Calculated properties

Mg2TiPd3 (space group P4/mmm); DFT-r2SCAN; mean imaginary part of the interband dielectric function from 800 to 2500 nm 36
lead(II) oxide(0 0 1) surface (space group P2_12_12_1), 13.0 Å film; DFT-HSE06; E_vac − E_CBM 2.5 eV
C18H18ClNO (space group P-1); r²SCAN+rVV10; me* (DOS) 4.2 m0; CB effective density of states at 300 K 2.2e+20 per cm³; splitting between the lowest and second-lowest conduction bands 0.08 eV; effective hole mass 44 m0; density of states effective mass of holes 11 m0; effective density of states at the valence band edge at 300 K 8.6e+20 per cm³
PbMnPa2O8 (lead manganese protactinium oxide) (space group Cmmm); DFT-r2SCAN; electron mass parallel to the c-axis 1.8 m0; electron m* (∥ b) 2.5 m0; me* along a 2.6 m0
Y-Pt-Ga compound YPtGa (space group Pnma), wavelength: 633, thickness: 10; DFT-r2SCAN; minimum plasma energy over polarizations 3.40 eV; intermediate-to-maximum principal plasma frequency ratio 0.98; R at 633 nm 53 %; −ε′/ε″ (633 nm) 0.17; lightness index L* 74; a* (redness/greenness) 3
Gd-Ni-Zn compound GdNiZn (space group P-62m); DFT-r2SCAN; logarithmic volume derivative of the magnetic moment 0.06; modulus of hydrostatic compression 90.5 GPa
Ta-Fe-Ni compound TaFe2Ni (space group P4/mmm); r²SCAN + SOC; orbital moment μL of Ta for spins parallel to the a axis -0.035 μ_B; orbital moment μL of Fe for spins parallel to the a axis 0.044 μ_B; orbital moment μL of Ni for spins parallel to the a axis 0.005 μ_B
zinc blende gallium antimonide (space group F-43m); HSE06 + SOC; intrinsic thermopower at 600 K with a scattering rate proportional to the density of states -544 μV/K; intrinsic thermopower at 900 K with a scattering rate proportional to the density of states -354 μV/K
TbBi2O4Br (space group P4/mmm), Br vacancy; DFT-HSE06 (remark: 4f levels left out); (+/0) donor level above the valence band 2.27 eV; (+/0) donor level below the conduction band 0.00 eV
ThCr2Si2-type YbIr2Si2; DFT-HSE06; theoretical Eg 0.0 eV
HoFe2Al (space group R-3m); DFT-r2SCAN (remark: 4f moments left out); largest atomic magnetic moment 2.44 μ_B; saturation magnetization 0.00 T; unsigned degree of spin polarisation at EF 0.00 %; energy advantage of parallel spin alignment over the best alternative arrangement -32 meV per magnetic atom
fcc copper; TPSS; D(E) averaged from about 0.4 eV below to about 0.4 eV above EF 0.295 states/eV per atom